r2SCAN+rVV10 gives a NF3(2 1 0) slab (space group P213) a surface energy of 0.07 J/m².
r2SCAN+U gives MgNiPdO4 (space group Imma) an energy above hull of 10 meV/atom and a density of 5.52 g/cm³.
r2SCAN gives Sr2Cu2US5 (space group C2/m) a band centre from the valence band top (filled shells, S 3p) of -3.40 eV.
r2SCAN predicts that NaHSeO4 (space group P21/c) (at a temperature of 300 K) has a frequency below which heat is carried in 100 nm grains (50%) of 45 cm-1 and a frequency below which heat is carried in 100 nm grains (90%) of 129 cm-1.
r2SCAN predicts that Y6MnGa2 (space group P-62m) has a states at the Fermi level of 0.70 per eV per atom.
r2SCAN gives BaPd3Zn9 (space group C2/m) a states at the Fermi level of 0.40 per eV per atom.
r2SCAN+U predicts that Fr2RbVF6 (space group R-3m) has a formation energy of -3.15 eV per atom.
vdW-DF2 gives In4(P2S6)3 (space group P21/c) a lattice constant a of 7.121 Å, a lattice constant b of 10.929 Å, a lattice constant c of 18.993 Å and a cell angle β of 107.73 degrees.
r2SCAN predicts that Pd4Cu3Sb (space group Pmma) has a nearest neighbours (Pd–Cu) of 2.65 Å and a nearest neighbours (Pd–Sb) of 2.69 Å.
r2SCAN predicts that Mn2Ru(CN)6 (space group P-31m) has an elastic constant (C11) of 89.0 GPa, an elastic constant (C12) of 42.5 GPa, an elastic constant (C13) of 67.4 GPa, an elastic constant (C33) of 130 GPa, an elastic constant (C44) of 48.9 GPa and an elastic constant (C15) of -11.0 GPa.
PBEsol gives Cs2SCl4Br2 (space group I4/mmm) an elastic constant C13 of 8.25 GPa, an elastic constant C33 of 16.11 GPa, an elastic constant C44 of 7.69 GPa, a Poisson's ratio (Hill average) of 0.261, a longitudinal speed of sound in a polycrystal of 2.386 km/s and a transverse speed of sound in a polycrystal of 1.357 km/s.
r2SCAN+rVV10 predicts that GaSnF7 (space group P21) has a magnetic moment of 0.00 μB per atom.
r2SCAN+rVV10 predicts that a BiN2F3(0 0 1) slab (space group P21/m) (N termination above N and 2 F, from the bulk band edges) has a surface ionization energy of 8.31 eV.
r2SCAN gives Ca5In4Ga (space group P4/mmm) a colour CIELAB (L*) of 82, a colour CIELAB (a*) of 9, a colour CIELAB (b*) of 4 and a colour CIELAB (C*) of 10.
r2SCAN predicts that Ca6Ga5Al (space group Cmmm) has an interband ε2 (0.5 eV) of 7.8, an interband ε2 (0.75 eV) of 9.0, an interband ε2 (1 eV) of 12, an interband ε2 (1.25 eV) of 15, an interband ε2 (1.5 eV) of 20 and an interband ε2 (2 eV) of 12.
r2SCAN+rVV10 predicts that Sr8Sb4OF2 (space group I4/mmm) has a gap slope with pressure of -34.6 meV/GPa, a computed gap slope with log volume of 1.61 eV, a computed least direct gap slope with log volume of 1.61 eV and a hydrostatic bulk modulus of 46.6 GPa.
r2SCAN+U+rVV10 predicts that CrSbBr6 (space group C2) has an electron mass (along b) of 5.8 m_e, an electron mass (at 9° from the normal to the ab plane) of 6.0 m_e and an electron mass (at 9° from a) of 22 m_e.
PET-OMat-S (machine-learned potential) gives Nb4TaCN4 (space group P-6m2) a formation energy of -0.99 eV per atom.
r2SCAN+rVV10 gives CaIrBi2 (space group P4/nmm) a formation energy of -0.40 eV per atom.
r2SCAN gives La2PtGe (space group P21/m) an interband ε2 (0.5 eV) of 35, an interband ε2 (0.75 eV) of 34, an interband ε2 (1 eV) of 30, an interband ε2 (1.25 eV) of 24, an interband ε2 (1.5 eV) of 21 and an interband ε2 (2 eV) of 18.
r2SCAN+rVV10 predicts that K3NaZr2Te6 (space group C2/m) has a bulk modulus of 29 GPa.
r2SCAN gives SrMgNiH4 (space group P213) a formation energy of -0.49 eV per atom.
r2SCAN predicts that a Pd13Ge2(1 -2 1) slab (space group P-1) (Pd13Ge2 termination above Pd13Ge2) has a surface energy of 1.42 J/m².
r2SCAN gives LaZrTa3O11 (space group C2) a cohesive energy with spin-orbit coupling of 7.34 eV/atom.
HSE06 predicts that K3YIr2O9 (space group P63/mmc) has a computed least direct gap of 2.01 eV.
r2SCAN+rVV10 predicts that Ag2SeO4(001) on InGaO3(0001) has a work of separation of 0.762 J/m², a shortest distance across of 1.98 Å and an interface dipole of -0.273 eV.
PET-OMat-S+D3(BJ) (machine-learned potential) gives ordered GaCl0.5Br2.5 (space group Pm) a lowest optical phonon at the zone centre (negative if imaginary) of 31.21 cm⁻¹.
r2SCAN gives Zr3ZnAl (space group Cmcm) a field gradient Vzz (Zn) of -1.05 ×10²¹ V/m², a field gradient's asymmetry (Zn) of 0.02, a quadrupole coupling size (Zn) of 3.09 MHz, a highest NQR line (Zn) of 0.928 MHz, a field gradient Vzz (Al) of -0.12 ×10²¹ V/m² and a field gradient's asymmetry (Al) of 0.07.
perturbation theory (r2SCAN) gives OsInGa2 (space group P-421m) (temperature: 300, bands: hse06, carriers: holes, doping: 19) an electronic permittivity, as AMSET was given it of 16.0.
r2SCAN gives FeCo4Pt5 (space group Pmmm) a formation energy of -0.18 eV per atom.
r2SCAN gives Sb-121 Mossbauer data on Ni6InSb (space group Pmm2) an isomer shift against InSb (Sb) of 3.56 mm/s, a quadrupole coupling (Sb) of -1.06 mm/s, a field gradient Vzz (Sb) of 2.43 ×10²¹ V/m² and a field gradient's asymmetry (Sb) of 0.82.
r2SCAN with HSE06 band edges predicts that a Bi self-interstitial in pucherite (BiVO4) has a zero phonon line (electron capture at charge +5) of 2.48 eV, a relaxation energy (electron capture at charge +5) of 0.86 eV, a mean phonon energy (electron capture at charge +5) of 61 meV, a lower bound on the Huang Rhys factor (electron capture at charge +5) of 14.3 and an emission peak if radiative (electron capture at charge +5) of 1.61 eV.